Formula  Space group  Functional  Result
AlInZnSe3S  P1  PET-OMAD-S (machine-learned potential)  unit-cell volume (Z = 1) 171.1 Å³; volume per atom 24.44 Å³
Sb8SeS5  C2/m  r2SCAN+D3(BJ)  volume of the conventional unit cell 744.3 Å³; number of formula units Z 2
AlGaAu2Ca  P4/nmm  MACE-MPA-0 (machine-learned potential)  volume of the unit cell (Z = 2) 207.2 Å³
In3P2Sb  Cm  Hartree-Fock  volume of the unit cell (24 atoms) 713.0 Å³
Sn4TiS5Se5  Cm  rVV10  volume of the conventional unit cell (30 atoms) 744.2 Å³
Cd3Mg2O5  Imm2  SevenNet-0 (machine-learned potential)  volume of the conventional unit cell 300.4 Å³; number of formula units Z 2; volume per atom 15.02 Å³
CoV3Ti2  R-3m  r²SCAN  cell volume (hexagonal axes, 18 atoms) 252.4 Å³
MoCrNb  P3m1  GGA-PBEsol  unit-cell volume (Z = 1) 44.05 Å³